Computed values

W₃Mo₃Al₂ [R32]; HSE; unit cell volume (hexagonal axes): 361.9 Å³; number of atoms in the cell: 24; volume per atom: 15.08 Å³
K₂ZnCl₂Br₂ [I4/mmm]; LDA+U; volume of the unit cell: 351.3 Å³; number of atoms in the cell: 14
1T-hafnium ditelluride [P-3m1]; r²SCAN+D3(BJ); volume of the conventional unit cell: 92.07 Å³; number of formula units Z: 1
Li₂CuAs [P6₃/mmc]; r²SCAN; cell volume: 124.2 Å³; number of formula units Z: 2
Mg2AsCl [R3m]; PBE+D3(BJ); conventional cell volume (hexagonal axes): 312.8 Å³; number of atoms in the cell: 12; volume per atom: 26.07 Å³
Mg₃Y₃RhCuZn [P-6]; PET-OMat-S (machine-learned potential); cell volume (9 atoms): 195.9 Å³
Ca23Ge4VO32 [Cmmm]; HSE; unit cell volume (120 atoms): 1643 Å³
chalcopyrite lithium indium telluride; HSEsol; cell volume V: 518.4 Å³; number of formula units Z: 4
SbNb₂PO₁₀ [Pm]; r²SCAN; cell volume V: 193.8 Å³; number of formula units Z: 1; volume per atom: 13.85 Å³
Ti₂FeIrSb₂ [I-42d]; r²SCAN; volume of the unit cell: 445.0 Å³; number of atoms in the cell: 24
Ni2In-type MnCoSi; r²SCAN; unit-cell volume: 69.60 Å³; number of atoms in the cell: 6
MgZr₂In [P4/mmm]; PET-OMat-S (machine-learned potential); unit cell volume: 87.69 Å³; number of atoms in the cell: 4
ErFe3N4 [Cm]; r²SCAN; unit-cell volume (64 atoms): 754.6 Å³; volume per atom: 11.79 Å³
Sc₄GaS₃ [C2/m]; r²SCAN; volume of the conventional unit cell: 296.6 Å³; number of atoms in the cell: 16; volume per atom: 18.54 Å³
Sn3Ge3S3Te2Se [Cm]; PET-MAD-S 1.6 (machine-learned potential); cell volume V (24 atoms): 637.3 Å³
Zr3Ge3Ta2C2 [Fmmm]; r²SCAN; cell volume V (40 atoms): 666.6 Å³; volume per atom: 16.66 Å³
NbTiMo₄ [Cmm2]; r²SCAN; volume of the unit cell: 192.5 Å³; number of formula units Z: 2
chalcopyrite AgInS2 [I-42d]; GGA-PBEsol; unit cell volume (16 atoms): 381.2 Å³
Ac2ZnMnO6 [C2/m]; r²SCAN+U; volume of the unit cell: 246.6 Å³; number of formula units Z: 2; volume per atom: 12.33 Å³
BaMgSe₂ [Pnma]; r²SCAN+rVV10; unit cell volume: 449.0 Å³; number of formula units Z: 4
V5O6(BO3) [Cmc21]; r²SCAN+U; unit cell volume: 777.6 Å³; number of atoms in the cell: 60
Ba₃Fe₃NbSi₂O₁₄ [P321]; r²SCAN+U; unit cell volume (Z = 1): 334.4 Å³
CoPd₅ [P-62m]; HSE03; volume of the unit cell: 88.06 Å³; number of formula units Z: 1
As₃PSe₆ [Cm]; PET-OMat-S+D3(BJ) (machine-learned potential); volume of the conventional unit cell: 456.7 Å³; number of formula units Z: 2